Simulation summary

PET-OMAD, harmonic (on a structure that the potential relaxed and DFT didn't) gives CdSiAs2 (I-42d) a ratio of the lowest phonon gap's upper edge to its lower (1 if there is no gap) by a learned potential of 1.62, a zero-point energy by a learned potential of 35.7 meV per atom, a vibrational entropy at 298 K by a learned potential of 134.8 J/(mol K) and a harmonic heat capacity at 298 K by a learned potential of 91.2 J/(mol K). In experiments on it, the standard entropy is 150.8 J/(mol K).
PET-OMat, harmonic (on a structure that the potential relaxed and DFT didn't) predicts that ZnCoTe2O6 (P21/c) has a ratio of the lowest phonon gap's upper edge to its lower (1 if there is no gap) by a learned potential of 1.24, a zero-point energy by a learned potential of 54.2 meV per atom, a vibrational entropy at 298 K by a learned potential of 244 J/(mol K) and a harmonic heat capacity at 298 K by a learned potential of 206 J/(mol K).
a learned potential, harmonic, on a structure that the potential relaxed and DFT didn't gives CsOH·2H2O (P4mm) a ratio of the lowest phonon gap's upper edge to its lower (1 if there is no gap) by a learned potential of 1.13, a zero-point energy by a learned potential of 197.6 meV per atom and a vibrational entropy at 298 K by a learned potential of 160.2 J/(mol K).
a learned potential, harmonic, on a structure that the potential relaxed and DFT didn't predicts that Li4Pb7 (Immm) has a ratio of the lowest phonon gap's upper edge to its lower (1 if there is no gap) by a learned potential of 2.15, a zero-point energy by a learned potential of 22.1 meV per atom and a vibrational entropy at 298 K by a learned potential of 524 J/(mol K).
a learned potential, harmonic, on a structure that the potential relaxed and DFT didn't gives chalcopyrite CdSnP2 a ratio of the lowest phonon gap's upper edge to its lower (1 if there is no gap) by a learned potential of 1.55, a zero-point energy by a learned potential of 38.5 meV per atom and a vibrational entropy at 298 K by a learned potential of 128.4 J/(mol K). In experiments on it, the standard entropy is 150.7 J/(mol K).
a learned potential, harmonic, on a structure that the potential relaxed and DFT didn't predicts that CsSbF6 (P3m1) has a ratio of the lowest phonon gap's upper edge to its lower (1 if there is no gap) by a learned potential of 1.77, a zero-point energy by a learned potential of 50.8 meV per atom and a vibrational entropy at 298 K by a learned potential of 268.8 J/(mol K).
PET-MAD, harmonic (on a structure that the potential relaxed and DFT didn't) predicts that (CNCl)(CCl4) (P3m1) has a ratio of the lowest phonon gap's upper edge to its lower (1 if there is no gap) by a learned potential of 1.96, a zero-point energy by a learned potential of 64.5 meV per atom, a vibrational entropy at 298 K by a learned potential of 290.4 J/(mol K) and a harmonic heat capacity at 298 K by a learned potential of 157.6 J/(mol K).
PET-MAD, harmonic (on a structure that the potential relaxed and DFT didn't) predicts that YSb3F12 (Cm) has a ratio of the lowest phonon gap's upper edge to its lower (1 if there is no gap) by a learned potential of 1.02, a zero-point energy by a learned potential of 45.4 meV per atom, a vibrational entropy at 298 K by a learned potential of 450 J/(mol K) and a harmonic heat capacity at 298 K by a learned potential of 347 J/(mol K).
a learned potential, harmonic, on a structure that the potential relaxed and DFT didn't gives Ba3ZrO5 (P4/mmm) a ratio of the lowest phonon gap's upper edge to its lower (1 if there is no gap) by a learned potential of 1, a zero-point energy by a learned potential of 44.2 meV per atom and a vibrational entropy at 298 K by a learned potential of 270.0 J/(mol K).
PET-MAD, harmonic (on a structure that the potential relaxed and DFT didn't) predicts that LuHf2Nb3In2 (P4/mmm) has a ratio of the lowest phonon gap's upper edge to its lower (1 if there is no gap) by a learned potential of 1, a zero-point energy by a learned potential of 21.6 meV per atom, a vibrational entropy at 298 K by a learned potential of 336.0 J/(mol K) and a harmonic heat capacity at 298 K by a learned potential of 193.6 J/(mol K).
a learned potential, harmonic, on a structure that the potential relaxed and DFT didn't predicts that Y2BP7O22 (R3c) has a ratio of the lowest phonon gap's upper edge to its lower (1 if there is no gap) by a learned potential of 1.03, a zero-point energy by a learned potential of 103.2 meV per atom and a vibrational entropy at 298 K by a learned potential of 512 J/(mol K).
a learned potential, harmonic, on a structure that the potential relaxed and DFT didn't gives ScNb2As (Cmcm) a ratio of the lowest phonon gap's upper edge to its lower (1 if there is no gap) by a learned potential of 1, a zero-point energy by a learned potential of 34.7 meV per atom and a vibrational entropy at 298 K by a learned potential of 118.8 J/(mol K).